When Cd2HfSnO6 (space group No. 146) is calculated with DFT (r2SCAN), the unit cell volume (hexagonal axes) is 377.0 Å³ and the number of formula units Z is 3.
We ran DFT (PBEsol) on InAlO3 (space group No. 140) and found that its cell volume V (20 atoms) is 198.3 Å³ and its volume per atom is 9.917 Å³.
When Rb2PbW3O12 (space group No. 166) is calculated with DFT (r2SCAN), the unit cell volume (hexagonal axes) is 852.7 Å³ and the number of atoms in the cell is 54.
When Ta2ZrWC2 (space group P3m1) is calculated with MACE-MPA-0 (machine-learned potential), the volume of the unit cell (6 atoms) is 84.24 Å³ and the volume per atom is 14.04 Å³.
We ran hybrid DFT (HSE06) on CaAl2Si2-type BaMg2As2 and found that its unit cell volume is 134.9 Å³, its number of formula units Z is 1 and its volume per atom is 26.99 Å³.
When Ti2S3 (space group No. 160) is calculated with vdW-DF3-opt2, the cell volume V (hexagonal axes, Z = 3) is 262.5 Å³ and the volume per atom is 17.50 Å³.
When RuAl2N3 (space group No. 59) is calculated with PET-OMAD-S (machine-learned potential), the cell volume is 104.6 Å³ and the number of atoms in the cell is 12.
We ran DFT (PBEsol) on Mg5HfAu6 (space group No. 12) and found that its cell volume V is 425.9 Å³ and its number of formula units Z is 2.
We ran r2SCAN+rVV10 on Na3TlAs2 (space group No. 72) and found that its volume of the unit cell (24 atoms) is 678.0 Å³ and its volume per atom is 28.25 Å³.
We ran DFT (r2SCAN) on Ti2O3(SO4) (space group No. 66) and found that its volume of the unit cell is 521.2 Å³ and its number of formula units Z is 4.
We ran DFT (PBEsol) on Rb2ZnGeSe4 (space group No. 132) and found that its unit cell volume (16 atoms) is 419.7 Å³.
When CuMg2(PO4)2 (space group P-1) is calculated with r2SCAN+U, the volume of the unit cell (13 atoms) is 143.4 Å³.
When RbKS5 (space group No. 8) is calculated with DFT (r2SCAN), the unit cell volume is 436.0 Å³ and the number of atoms in the cell is 14.
We ran r2SCAN+U+rVV10 on Mn7F18 (space group No. 148) and found that its volume of the conventional unit cell (hexagonal axes) is 964.5 Å³ and its number of formula units Z is 3.
When Ge2STe (space group No. 160) is calculated with DFT (r2SCAN) (remark: doubtful: it relaxed to a cell whose proportions differ from the given one's by over 8%), the unit cell volume (hexagonal axes) is 293.3 Å³ and the number of formula units Z is 3.
We ran DFT (r2SCAN) on Cs2GeCl6 (space group No. 225) and found that its volume of the unit cell is 1100 Å³ and its number of atoms in the cell is 36.
When Sc3Mg2Ru (space group No. 65) is calculated with DFT (r2SCAN), the volume of the unit cell is 500.4 Å³, the number of atoms in the cell is 24 and the volume per atom is 20.85 Å³.
When NH4FeMo2O8 (space group No. 62) is calculated with r2SCAN+U, the volume of the conventional unit cell (64 atoms) is 735.4 Å³.
When CaHfP (space group No. 129) is calculated with OFR2, the volume of the unit cell is 127.0 Å³ and the number of formula units Z is 2.
We ran BLYP on FeGa3 (space group No. 136) and found that its cell volume is 274.4 Å³ and its number of formula units Z is 4.
We ran DFT (LDA) on CrOCl (space group P2/c) and found that its unit cell volume (Z = 2) is 87.28 Å³.
We ran DFT (r2SCAN) on In4NAs3 (space group Amm2) and found that its unit cell volume is 397.2 Å³, its number of atoms in the cell is 16 and its volume per atom is 24.83 Å³.
When PbOs2O6 (space group P-31m) is calculated with DFT (r2SCAN), the cell volume V (Z = 1) is 125.6 Å³.
We ran SevenNet-0 (machine-learned potential) on Tl2Cu2SnSe4 (space group No. 12) and found that its conventional cell volume (Z = 2) is 446.6 Å³.